Mo$_{2}$AlC MAX phase by DFT-r2SCAN => formation energy -0.17 eV/atom
C$_{2}$N$_{4}$O$_{4}$Se$_{3}$ (C2/c) by rVV10 => formation energy 0.32 eV/atom
RbYbGaTe$_{3}$ (Cmcm) by r2SCAN+rVV10 => formation energy -1.16 eV/atom
Sc$_{2}$NAs (R$\bar{3}$m) by DFT-HSE06 (remark: doubtful: it includes the strain energy of another functional's geometry) => formation energy -1.60 eV/atom
PdCu$_{2}$ (C2/m) by DFT-r2SCAN => formation energy -0.10 eV/atom
Ta$_{2}$Nb$_{2}$Cr$_{6}$CoNi (P2/m) by r2SCAN+rVV10 => formation energy 0.07 eV/atom
Mg$_{17}$AuAl$_{11}$ (Cm) by DFT-r2SCAN => formation energy -0.07 eV/atom
Ca$_{2}$AuAs (Fm$\bar{3}$m) by vdW-DF3-opt2 => formation energy -1.04 eV/atom
LaRh$_{3}$B$_{2}$ (P6/mmm) by DFT-PBEsol => formation energy -0.70 eV/atom
Cu$_{3}$(P$_{2}$O$_{7}$)$_{2}$ (P2$_{1}$/c) by DFT-r2SCAN => formation energy -1.74 eV/atom
KLi2TaSi4O12 (C2) by DFT-r2SCAN => formation energy -2.92 eV/atom
LaNi4Pd8 (I4/mmm) by DFT-r2SCAN => formation energy -0.25 eV/atom
1T-SnSe2 (P-3m1) by HSE06+D3 => formation energy -0.45 eV/atom [experiment: formation enthalpy -124.7 kJ/mol, or -0.4308 eV/atom (298 K)]
NaPb$_{2}$SbBr$_{8}$ (P2/m) by r2SCAN+rVV10 => formation energy -1.00 eV/atom
Zn$_{3}$Mn$_{5}$O$_{8}$ (P$\bar{4}$) by r2SCAN+U => formation energy -1.86 eV/atom
Mn2Co3Ge (P-3m1) by SCAN => formation energy -0.30 eV/atom
La$_{4}$RuAg (F$\bar{4}$3m) by DFT-r2SCAN => formation energy -0.26 eV/atom
SrMg$_{3}$Cu$_{2}$ (P6/mmm) by PET-OMat-S (machine-learned potential) => formation energy -0.08 eV/atom
ordered ScIn$_{0.2}$Ga$_{0.8}$ (P4/mmm) by DFT-r2SCAN => formation energy -0.60 eV/atom
TiNbSe$_{4}$ (P2/m) by r2SCAN+rVV10 => formation energy -1.13 eV/atom
Nb$_{3}$Mo$_{3}$RuIr (Pmm2) by DFT-HSE06 => formation energy -0.22 eV/atom
Ti$_{2}$Mo (I4/mmm) by DFT-r2SCAN => formation energy -0.04 eV/atom
ordered Tl$_{2}$CSe$_{2.5}$S$_{0.5}$ (P1) by DFT-r2SCAN => formation energy -0.04 eV/atom
TaNb$_{14}$Au (P4/mmm) by DFT-r2SCAN => formation energy -0.06 eV/atom
ScSiTe3 (P-31m) by r2SCAN+D3(BJ) => formation energy -0.81 eV/atom
Hf2Ni2Be15 (R-3m) by DFT-r2SCAN => formation energy -0.30 eV/atom
ZnO (Pnma) by DFT-r2SCAN => formation energy -1.59 eV/atom [experiment: ZnO (hexagonal, P63mc): formation enthalpy -350.5 kJ/mol (298 K)]
CaLa$_{3}$Se$_{4}$ (Cmmm) by r2SCAN+rVV10 => formation energy -2.26 eV/atom
CaCu2Ge (P63/mmc) by DFT-r2SCAN => formation energy -0.30 eV/atom
KH$_{2}$S$_{4}$ (P1) by r2SCAN+rVV10 => formation energy -0.36 eV/atom
BaCu$_{4}$As$_{2}$ (Cmmm) by DFT-HSE06 => formation energy -0.45 eV/atom
LuHfMnNi2 (Pmmn), 2 + 2 superlattice by PET-OMat-S (machine-learned potential) => formation energy -0.33 eV/atom